At the r2SCAN with HSE06 band edges level, Nb-site Fe (Fe_Nb) in monoclinic CuNb₃O₈ (space group P2₁/c, #14) (Wyckoff position 4e at (0.25, 0.75, 0.42)) (remark: further charges may be stable) shows a full width at half maximum of the emission band at room temperature for hole capture at charge -3 of 0.32 eV.